| Compound | Space group | Functional | Remark | Result |
|---|---|---|---|---|
| Cd₂TeS | P4̄m2 | PET-OMAD-S (machine-learned potential) | - | unit cell volume 116.8 Å³; number of atoms in the cell 4; volume per atom 29.20 Å³ |
| AgLiSe | P6₃/mmc | PBEsol | - | unit cell volume (Z = 2) 111.0 Å³ |
| AuAgLi₄F₁₀ | Amm2 | PBE+D3(BJ) | doubtful: it relaxed to a cell whose proportions differ from the given one's by over 8% | unit-cell volume 429.4 Å³; number of formula units Z 2 |
| Ti₁₆N₁₅ | P4/mmm | r2SCAN | - | unit cell volume (31 atoms) 302.9 Å³ |
| Nb₂TiZrN₄ | Pmmm | SevenNet-l3i5 (machine-learned potential) | - | cell volume 87.46 Å³; number of formula units Z 1 |
| WZr | Cmmm | EAM (force field) | - | conventional cell volume 74.15 Å³; number of atoms in the cell 4 |
| Co₂U | Fd3̄m | PBEsol | - | conventional cell volume 316.3 Å³; number of formula units Z 8 |
| AlInMgO₄ | R3m | PBEsol | - | unit cell volume (hexagonal axes) 235.3 Å³; number of atoms in the cell 21 |
| antifluorite Na₂S | - | B3LYP | - | volume of the conventional unit cell 282.0 Å³; number of formula units Z 4 |
| WY₃N₅ | P3₁21 | r2SCAN | - | unit cell volume 387.4 Å³; number of formula units Z 3 |
| Au₂RbCs | P4/mmm | r²SCAN+rVV10 | - | cell volume V (4 atoms) 138.6 Å³ |
| OsNaCsO₄ | I4̄ | HSE06 | - | conventional cell volume 336.0 Å³; number of atoms in the cell 14 |
| Sn₃P₂ | Pn3̄m | LDA | - | volume of the conventional unit cell 268.9 Å³; number of atoms in the cell 10; volume per atom 26.89 Å³ |
| Cr₂ScNa₃Te₆ | C2/m | r²SCAN+rVV10 | - | unit-cell volume 642.2 Å³; number of atoms in the cell 24 |
| YCd₂SrTe₄ | P2/m | HSE06 | - | unit-cell volume (Z = 1) 257.3 Å³; volume per atom 32.17 Å³ |
| cubic TaPb₂ScO₆ | Fm3̄m | PBEsol | - | volume of the unit cell 533.3 Å³; number of formula units Z 4 |
| MgHg12 | Im-3 | r²SCAN+rVV10 | - | unit cell volume 618.8 Å³; number of formula units Z 2 |
| Ag2Cu3 | Fmmm | PBEsol | - | unit cell volume 270.8 Å³; number of formula units Z 4 |
| Fe₃Sr₃O₈ | Cm | r2SCAN | - | conventional cell volume (Z = 2) 349.4 Å³ |
| AgPtEuGe₂ | I4̄m2 | r2SCAN | not the ground state | unit cell volume (Z = 2) 198.8 Å³; volume per atom 19.88 Å³ |
| In₄SiGeS₁₀ | P1 | PBEsol | - | cell volume V 434.2 Å³; number of atoms in the cell 16 |
| TmGdFe8B2 | P6/mmm | PBE+U | - | volume of the unit cell (12 atoms) 155.8 Å³ |
| MgN₆ | Fddd | r2SCAN | doubtful: the result may have an error that comes from the set-up or the analysis | conventional cell volume 916.0 Å³; number of atoms in the cell 56; volume per atom 16.36 Å³ |
| CuHfSiAs | P4/nmm | PBEsol | - | volume of the unit cell (Z = 2) 123.8 Å³; volume per atom 15.47 Å³ |
| YLi₂RbBr₆ | R3 | r²SCAN+rVV10 | - | unit cell volume (hexagonal axes) 879.9 Å³; number of atoms in the cell 30 |
| LuHf2TaO8 | I-4 | MACE-MPA-0 (machine-learned potential) | - | unit cell volume 276.3 Å³; number of formula units Z 2; volume per atom 11.51 Å³ |
| Sb | Pm-3m | r²SCAN+D3(BJ) | - | conventional cell volume (1 atom) 28.79 Å³ |
| rock-salt SrTe | - | vdW-DF3-opt2 | - | unit cell volume (8 atoms) 292.7 Å³ |
| Ti₂ZrNb₂N₅ | Cm | PET-OMat-S (machine-learned potential) | - | unit-cell volume (Z = 2) 214.9 Å³ |
| Re2Pb | I4/mmm | PBEsol | - | cell volume V 108.9 Å³; number of formula units Z 2 |
| MoGe₂ | P6₂22 | SCAN | - | cell volume V 133.9 Å³; number of atoms in the cell 9 |
| Cd3HgSeTe3 | Cm | r2SCAN | - | unit-cell volume 539.2 Å³; number of atoms in the cell 16 |